Simulation summary

1. In2Al5P3Bi4 in R3m, #160: HSE06 unit cell volume (hexagonal axes, 42 atoms) 1186 Å³
2. CaBO3 in P1, #1: MACE-MPA-0 (machine-learned potential) unit cell volume 125.0 Å³, number of formula units Z 2
3. Al6Te2Se3S in Cm: r²SCAN+D3(BJ) unit cell volume (Z = 2) 645.3 Å³
4. Mo3Pt12Al in P4/mmm, #123: PBEsol unit cell volume 239.3 Å³, number of atoms in the cell 16
5. HfMoTi2Si4 in Pm, #6: PBEsol unit cell volume 118.7 Å³, number of atoms in the cell 8
6. SnGeTi2O8 in Pmmm: rigid-ion Morse (force field) unit cell volume (12 atoms) 126.7 Å³
7. SbSBr in Pnma: r²SCAN+D4 unit cell volume (Z = 4) 326.3 Å³
8. Sc6AsS4 in Cmcm: SevenNet-l3i5 (machine-learned potential) unit cell volume (Z = 4) 834.7 Å³
9. CaAg2GeS4 in I222: HSE06 unit cell volume 357.9 Å³, number of formula units Z 2
10. Sb3GaPAs3 in Pmm2, #25: PET-OMAD-S (machine-learned potential) unit cell volume (8 atoms) 188.3 Å³
11. Hf2ZrSSe5 in Cm: HSE06+D3 unit cell volume (Z = 2) 454.7 Å³
12. La2AsN in R-3m, #166: MACE-MPA-0+D3(BJ) (machine-learned potential) unit cell volume (hexagonal axes, 12 atoms) 272.9 Å³
13. RbSrCaO6I in R3, #146: SevenNet-l3i5 (machine-learned potential) unit cell volume (hexagonal axes) 502.9 Å³, number of atoms in the cell 30, volume per atom 16.76 Å³
14. beta-SiC: PBEsol unit cell volume (8 atoms) 82.82 Å³
15. Ga2TeSe in P3m1: MACE-MPA-0+D3(BJ) (machine-learned potential) unit cell volume 214.9 Å³, number of formula units Z 2
16. TiSiC2 in P63mc, #186: PBE unit cell volume (Z = 2) 94.58 Å³